Calculated properties

When Al3 Ta3 Ti2 [Pmmm] is calculated with r2SCAN meta-GGA, the states at the Fermi level per eV per atom of its element (Ti 3d) is 1.10, the states at the Fermi level per eV per atom of its element (Ta 5d) is 0.81 and the states at the Fermi level per eV per atom of its element (Al 3p) is 0.20.
When Ga3 Zn1 Zr2 [R3̄m] is calculated with r2SCAN meta-GGA, the states at the Fermi level per eV per atom of its element (Zr 4d) is 1.09, the states at the Fermi level per eV per atom of its element (Zn 3d) is 0.018, the states at the Fermi level per eV per atom of its element (Ga 4s) is 0.011 and the states at the Fermi level per eV per atom of its element (Ga 4p) is 0.097.
When Mo2 Nb1 V1 W4 [P4̄m2] is calculated with r2SCAN meta-GGA, the states at the Fermi level per eV per atom of its element (Nb 4d) is 0.25, the states at the Fermi level per eV per atom of its element (V 3d) is 0.41, the states at the Fermi level per eV per atom of its element (W 5d) is 0.30 and the states at the Fermi level per eV per atom of its element (Mo 4d) is 0.38.
When Ag1 Au1 Hf4 [P4/mmm] is calculated with r2SCAN meta-GGA, the states at the Fermi level per eV per atom of its element (Hf 5d) is 0.28, the states at the Fermi level per eV per atom of its element (Ag 4d) is 0.030 and the states at the Fermi level per eV per atom of its element (Au 5d) is 0.043.
We ran r²SCAN+U on Ba1 Ce1 O5 Ti2 [P4/mmm] and found that its states at the Fermi level per eV per atom of its element (Ba 5d) is 0.026, its states at the Fermi level per eV per atom of its element (Ce 5d) is 0.18, its states at the Fermi level per eV per atom of its element (Ce 4f) is 0.17, its states at the Fermi level per eV per atom of its element (Ti 3d) is 0.83 and its states at the Fermi level per eV per atom of its element (O 2p) is 0.055.
When SrPdIn3 [I4mm] is calculated with r2SCAN meta-GGA, the states at the Fermi level per eV per atom of its element (Sr 4d) is 0.42, the states at the Fermi level per eV per atom of its element (Pd 4d) is 0.21, the states at the Fermi level per eV per atom of its element (In 5s) is 0.059 and the states at the Fermi level per eV per atom of its element (In 5p) is 0.40.
We ran r2SCAN meta-GGA on Ag2 Al1 Zn1 [P4/mmm] and found that its states at the Fermi level per eV per atom of its element (Ag 4d) is 0.030, its states at the Fermi level per eV per atom of its element (Zn 3d) is 0.003 and its states at the Fermi level per eV per atom of its element (Al 3p) is 0.26.
We ran r2SCAN meta-GGA on Au1 Pt2 Y2 [P4/mbm] and found that its states at the Fermi level per eV per atom of its element (Y 4d) is 0.74, its states at the Fermi level per eV per atom of its element (Pt 5d) is 0.14 and its states at the Fermi level per eV per atom of its element (Au 5d) is 0.061.
We ran r2SCAN meta-GGA on Cu1 La1 Rh1 [Imma] and found that its states at the Fermi level per eV per atom of its element (La 5d) is 0.49, its states at the Fermi level per eV per atom of its element (La 4f) is 0.061, its states at the Fermi level per eV per atom of its element (Rh 4d) is 0.22 and its states at the Fermi level per eV per atom of its element (Cu 3d) is 0.082.
When In3 Mg3 Rh2 Ru1 [P6̄2m] is calculated with r2SCAN meta-GGA, the states at the Fermi level per eV per atom of its element (Ru 4d) is 0.77, the states at the Fermi level per eV per atom of its element (Rh 4d) is 0.38, the states at the Fermi level per eV per atom of its element (In 5s) is 0.063 and the states at the Fermi level per eV per atom of its element (In 5p) is 0.37.
When In1 Ni5 Pt6 [P2/m] is calculated with r2SCAN meta-GGA, the states at the Fermi level per eV per atom of its element (Ni 3d) is 1.14, the states at the Fermi level per eV per atom of its element (Pt 5d) is 0.48, the states at the Fermi level per eV per atom of its element (In 5s) is 0.082 and the states at the Fermi level per eV per atom of its element (In 5p) is 0.19.
When Ge1 Sc3 Se2 [Immm] is calculated with r2SCAN meta-GGA, the states at the Fermi level per eV per atom of its element (Sc 3d) is 0.53, the states at the Fermi level per eV per atom of its element (Ge 4s) is 0.003, the states at the Fermi level per eV per atom of its element (Ge 4p) is 0.091 and the states at the Fermi level per eV per atom of its element (Se 4p) is 0.049.
When Ag1 Sr1 [Pnma] is calculated with r2SCAN meta-GGA, the states at the Fermi level per eV per atom of its element (Sr 4d) is 0.60 and the states at the Fermi level per eV per atom of its element (Ag 4d) is 0.024.
When Sc4 Y1 [I4/mmm] is calculated with r2SCAN meta-GGA, the states at the Fermi level per eV per atom of its element (Y 4d) is 1.21 and the states at the Fermi level per eV per atom of its element (Sc 3d) is 0.81.
We ran r2SCAN meta-GGA on Bi1 Ge2 Sc6 Te3 [C2/m] and found that its states at the Fermi level per eV per atom of its element (Sc 3d) is 0.43, its states at the Fermi level per eV per atom of its element (Ge 4s) is 0.001, its states at the Fermi level per eV per atom of its element (Ge 4p) is 0.047, its states at the Fermi level per eV per atom of its element (Bi 6s) is 0.001, its states at the Fermi level per eV per atom of its element (Bi 6p) is 0.068 and its states at the Fermi level per eV per atom of its element (Te 5s) is 0.001.
When Ba3 P2 Pd2 [Immm] is calculated with r²SCAN+rVV10, the states at the Fermi level per eV per atom of its element (Ba 5d) is 0.25, the states at the Fermi level per eV per atom of its element (Pd 4d) is 0.26 and the states at the Fermi level per eV per atom of its element (P 3p) is 0.28.
We ran r2SCAN meta-GGA on La5Ir2Pt2 [Cmce] and found that its states at the Fermi level per eV per atom of its element (La 5d) is 0.60, its states at the Fermi level per eV per atom of its element (La 4f) is 0.063, its states at the Fermi level per eV per atom of its element (Ir 5d) is 0.14 and its states at the Fermi level per eV per atom of its element (Pt 5d) is 0.091.
We ran r2SCAN meta-GGA on Co1 Ir1 Pt1 Ta1 [Pmmm] and found that its states at the Fermi level per eV per atom of its element (Ta 5d) is 0.33, its states at the Fermi level per eV per atom of its element (Co 3d) is 0.38, its states at the Fermi level per eV per atom of its element (Ir 5d) is 0.19 and its states at the Fermi level per eV per atom of its element (Pt 5d) is 0.17.
We ran r2SCAN meta-GGA on Mg2 P1 Pd6 [Immm] and found that its states at the Fermi level per eV per atom of its element (Pd 4d) is 0.33 and its states at the Fermi level per eV per atom of its element (P 3p) is 0.66.
When Ce3 Hf1 O7 [Cmcm] is calculated with r²SCAN+U, the states at the Fermi level per eV per atom of its element (Ce 5d) is 0.014, the states at the Fermi level per eV per atom of its element (Ce 4f) is 4.08, the states at the Fermi level per eV per atom of its element (Hf 5d) is 0.022 and the states at the Fermi level per eV per atom of its element (O 2p) is 0.019.
When Al4 Ge2 La1 Rh1 [P4/mmm] is calculated with r2SCAN meta-GGA, the states at the Fermi level per eV per atom of its element (La 5d) is 0.39, the states at the Fermi level per eV per atom of its element (La 4f) is 0.19, the states at the Fermi level per eV per atom of its element (Rh 4d) is 0.067, the states at the Fermi level per eV per atom of its element (Al 3p) is 0.19, the states at the Fermi level per eV per atom of its element (Ge 4s) is 0.019 and the states at the Fermi level per eV per atom of its element (Ge 4p) is 0.19.
We ran r2SCAN meta-GGA on Ni5 Pt6 V1 [Cmmm] and found that its states at the Fermi level per eV per atom of its element (V 3d) is 0.72, its states at the Fermi level per eV per atom of its element (Ni 3d) is 1.12 and its states at the Fermi level per eV per atom of its element (Pt 5d) is 0.47.
When Bi6 Ca5 Ga1 [C2/m] is calculated with r²SCAN+rVV10, the states at the Fermi level per eV per atom of its element (Ca 3d) is 0.24, the states at the Fermi level per eV per atom of its element (Ga 4s) is 0.060, the states at the Fermi level per eV per atom of its element (Ga 4p) is 0.34, the states at the Fermi level per eV per atom of its element (Bi 6s) is 0.030 and the states at the Fermi level per eV per atom of its element (Bi 6p) is 0.52.
We ran r2SCAN meta-GGA on In1 Pd3 Sc2 [P3̄m1] and found that its states at the Fermi level per eV per atom of its element (Sc 3d) is 0.68, its states at the Fermi level per eV per atom of its element (Pd 4d) is 0.23, its states at the Fermi level per eV per atom of its element (In 5s) is 0.050 and its states at the Fermi level per eV per atom of its element (In 5p) is 0.59.
We ran r2SCAN meta-GGA on Al1 Pd4 V1 [P4/mmm] and found that its states at the Fermi level per eV per atom of its element (V 3d) is 1.52, its states at the Fermi level per eV per atom of its element (Pd 4d) is 0.35 and its states at the Fermi level per eV per atom of its element (Al 3p) is 0.28.
We ran r2SCAN meta-GGA on Ag4 Au3 Zn1 [C2/m] and found that its states at the Fermi level per eV per atom of its element (Ag 4d) is 0.035, its states at the Fermi level per eV per atom of its element (Au 5d) is 0.088 and its states at the Fermi level per eV per atom of its element (Zn 3d) is 0.005.
When F9 Mg1 Na2 Rb3 [P3̄m1] is calculated with r2SCAN meta-GGA, the states at the Fermi level per eV per atom of its element (F 2p) is 1.50.
We ran r²SCAN+rVV10 on Ag4 Bi3 Ge1 Te8 [R3̄m] and found that its states at the Fermi level per eV per atom of its element (Ag 4d) is 0.084, its states at the Fermi level per eV per atom of its element (Bi 6s) is 0.063, its states at the Fermi level per eV per atom of its element (Bi 6p) is 0.043, its states at the Fermi level per eV per atom of its element (Ge 4s) is 0.22, its states at the Fermi level per eV per atom of its element (Ge 4p) is 0.046 and its states at the Fermi level per eV per atom of its element (Te 5s) is 0.005.
We ran r2SCAN meta-GGA on Pt3 Sc7 [P6₃mc] and found that its states at the Fermi level per eV per atom of its element (Sc 3d) is 1.35 and its states at the Fermi level per eV per atom of its element (Pt 5d) is 0.15.
When Sc2ZnSi2 [P4/mbm] is calculated with r2SCAN meta-GGA, the states at the Fermi level per eV per atom of its element (Sc 3d) is 0.41, the states at the Fermi level per eV per atom of its element (Zn 3d) is 0.011 and the states at the Fermi level per eV per atom of its element (Si 3p) is 0.12.
We ran r2SCAN meta-GGA on In1 Ni1 Rh1 Ti1 [I4̄m2] and found that its states at the Fermi level per eV per atom of its element (Ti 3d) is 0.46, its states at the Fermi level per eV per atom of its element (Ni 3d) is 0.35, its states at the Fermi level per eV per atom of its element (Rh 4d) is 0.23, its states at the Fermi level per eV per atom of its element (In 5s) is 0.004 and its states at the Fermi level per eV per atom of its element (In 5p) is 0.21.
When Ga3 Ge2 Pd1 Sc1 Y2 [Amm2] is calculated with r2SCAN meta-GGA, the states at the Fermi level per eV per atom of its element (Ge 4p) is 0.17.